cubic Na$_3$As (sodium arsenide) (space group Fm$\bar{3}$m, No. 225) by r²SCAN → slope of E$_g$ versus pressure 148 meV/GPa, theoretical change in band gap per unit volumetric strain -4.08 eV, theoretical derivative of the smallest direct gap with respect to ln V -4.08 eV, hydrostatic bulk modulus 27.5 GPa; vs experiment: Na3As (β): bulk modulus 35.4 GPa
tetragonal Nb$_2$AgLaO$_7$ (space group I$\bar{4}$m2, No. 119) by r²SCAN → slope of E$_g$ versus pressure -70.4 meV/GPa, theoretical change in band gap per unit volumetric strain 7.35 eV, hydrostatic bulk modulus 104 GPa
monoclinic MnBiSrSbO$_6$ (space group Pc, No. 7) by r2SCAN+U → slope of E$_g$ versus pressure -57.9 meV/GPa, theoretical change in band gap per unit volumetric strain 6.59 eV, theoretical derivative of the smallest direct gap with respect to ln V 6.70 eV, fractional change in magnetic moment per fractional change in volume 0.06, hydrostatic bulk modulus 114 GPa
cubic ScCrO$_3$ (scandium chromite) (space group P2$_1$3, No. 198) by r2SCAN+U → slope of E$_g$ versus pressure 4.6 meV/GPa, theoretical change in band gap per unit volumetric strain -0.94 eV, fractional change in magnetic moment per fractional change in volume 0.28, hydrostatic bulk modulus 203 GPa
monoclinic ZnCa$_2$F$_6$ (space group P2$_1$/c, No. 14) by r²SCAN → slope of E$_g$ versus pressure 81.1 meV/GPa, theoretical change in band gap per unit volumetric strain -2.58 eV, theoretical derivative of the smallest direct gap with respect to ln V -2.51 eV, hydrostatic bulk modulus 31.8 GPa
orthorhombic Li$_2$OHI (space group Pnma, No. 62) by r²SCAN → slope of E$_g$ versus pressure 189 meV/GPa, theoretical change in band gap per unit volumetric strain -3.06 eV, theoretical derivative of the smallest direct gap with respect to ln V -3.17 eV, hydrostatic bulk modulus 16.2 GPa
ZnAs2O4 (space group P21/c) by r2SCAN+rVV10 → slope of E$_g$ versus pressure -33.8 meV/GPa, theoretical change in band gap per unit volumetric strain 1.32 eV, theoretical derivative of the smallest direct gap with respect to ln V 2.37 eV, hydrostatic bulk modulus 39.2 GPa
monoclinic Ni$_2$BaS$_4$ (space group P2$_1$/m, No. 11) by r²SCAN → slope of E$_g$ versus pressure 5.9 meV/GPa, theoretical change in band gap per unit volumetric strain -0.31 eV, theoretical derivative of the smallest direct gap with respect to ln V -0.58 eV, hydrostatic bulk modulus 52.7 GPa
rhombohedral Sr$_2$NF (strontium nitride fluoride) (space group R3m, No. 160) by r²SCAN → slope of E$_g$ versus pressure 62.0 meV/GPa, theoretical change in band gap per unit volumetric strain -3.39 eV, theoretical derivative of the smallest direct gap with respect to ln V -3.59 eV, hydrostatic bulk modulus 54.6 GPa
layered perovskite MgRb$_2$F$_4$ by r²SCAN → slope of E$_g$ versus pressure 140 meV/GPa, theoretical change in band gap per unit volumetric strain -6.59 eV, theoretical derivative of the smallest direct gap with respect to ln V -6.64 eV, hydrostatic bulk modulus 47.1 GPa
Ba2BiFeSe5 (space group Pnma) by r2SCAN+rVV10 → slope of E$_g$ versus pressure -62.3 meV/GPa, theoretical change in band gap per unit volumetric strain 1.99 eV, theoretical derivative of the smallest direct gap with respect to ln V 1.79 eV, fractional change in magnetic moment per fractional change in volume 0.15, hydrostatic bulk modulus 32.0 GPa
hexagonal Al$_3$CoY$_8$ (space group P6$_3$mc, No. 186) by r²SCAN → slope of E$_g$ versus pressure -17.3 meV/GPa, theoretical change in band gap per unit volumetric strain 0.93 eV, theoretical derivative of the smallest direct gap with respect to ln V 0.93 eV, fractional change in magnetic moment per fractional change in volume 2.75, hydrostatic bulk modulus 53.7 GPa
Ca2CrTaO6 (space group P21/m) by r2SCAN+U → slope of E$_g$ versus pressure -2.7 meV/GPa, theoretical change in band gap per unit volumetric strain 0.49 eV, fractional change in magnetic moment per fractional change in volume 0.21, hydrostatic bulk modulus 181 GPa
Ba7Ti(BO3)6 (space group R-3) by r²SCAN → slope of E$_g$ versus pressure 24.8 meV/GPa, theoretical change in band gap per unit volumetric strain -1.64 eV, theoretical derivative of the smallest direct gap with respect to ln V -1.68 eV, hydrostatic bulk modulus 66.2 GPa
hexagonal NH$_4$In(C$_2$O$_4$)$_2$·2H$_2$O (space group P6$_2$22, No. 180) by r2SCAN+rVV10 → slope of E$_g$ versus pressure -18.3 meV/GPa, theoretical change in band gap per unit volumetric strain 0.83 eV, theoretical derivative of the smallest direct gap with respect to ln V 0.53 eV, hydrostatic bulk modulus 45.5 GPa
monoclinic C$_3$H$_9$Cl$_4$SSb (space group C2/c, No. 15) by r2SCAN+rVV10 → slope of E$_g$ versus pressure -128 meV/GPa, theoretical change in band gap per unit volumetric strain 1.80 eV, theoretical derivative of the smallest direct gap with respect to ln V 1.75 eV, hydrostatic bulk modulus 14.1 GPa
rhombohedral HfGa$_2$MgO$_6$ (space group R3, No. 146) by r²SCAN → slope of E$_g$ versus pressure 55.4 meV/GPa, theoretical change in band gap per unit volumetric strain -10.3 eV, theoretical derivative of the smallest direct gap with respect to ln V -10.3 eV, hydrostatic bulk modulus 186 GPa
cubic IrF$_3$ (iridium trifluoride) (space group Fd$\bar{3}$m, No. 227) by r²SCAN → slope of E$_g$ versus pressure 135 meV/GPa, theoretical change in band gap per unit volumetric strain -5.25 eV, theoretical derivative of the smallest direct gap with respect to ln V -5.40 eV, hydrostatic bulk modulus 38.9 GPa
trigonal InScMnBr$_6$ (space group P312, No. 149) by r2SCAN+U+rVV10 → slope of E$_g$ versus pressure -305 meV/GPa, theoretical change in band gap per unit volumetric strain 5.32 eV, theoretical derivative of the smallest direct gap with respect to ln V 5.55 eV, fractional change in magnetic moment per fractional change in volume 0.02, hydrostatic bulk modulus 17.5 GPa
triclinic C$_{10}$H$_{18}$N$_2$O$_7$Zn (space group P$\bar{1}$, No. 2) by r2SCAN+rVV10 → slope of E$_g$ versus pressure -68.6 meV/GPa, theoretical change in band gap per unit volumetric strain 1.31 eV, theoretical derivative of the smallest direct gap with respect to ln V 1.22 eV, hydrostatic bulk modulus 19.1 GPa
rhombohedral BaPtB$_2$O$_6$ (space group R$\bar{3}$, No. 148) by r²SCAN → slope of E$_g$ versus pressure 16.4 meV/GPa, theoretical change in band gap per unit volumetric strain -1.90 eV, theoretical derivative of the smallest direct gap with respect to ln V -2.33 eV, hydrostatic bulk modulus 115 GPa
Cs2Li2TiTe4 (space group C222) by r2SCAN+rVV10 → slope of E$_g$ versus pressure -93.5 meV/GPa, theoretical change in band gap per unit volumetric strain 1.52 eV, theoretical derivative of the smallest direct gap with respect to ln V 1.21 eV, hydrostatic bulk modulus 16.2 GPa
rhombohedral ordered CdTe$_{0.5}$Se$_{0.5}$ (space group R3m, No. 160) by r2SCAN+rVV10 → slope of E$_g$ versus pressure 29.9 meV/GPa, theoretical change in band gap per unit volumetric strain -1.42 eV, theoretical derivative of the smallest direct gap with respect to ln V -1.42 eV, hydrostatic bulk modulus 47.4 GPa
monoclinic LaBaBS$_4$ (space group P2$_1$/m, No. 11) by r²SCAN → slope of E$_g$ versus pressure 27.4 meV/GPa, theoretical change in band gap per unit volumetric strain -1.19 eV, theoretical derivative of the smallest direct gap with respect to ln V -1.22 eV, hydrostatic bulk modulus 43.4 GPa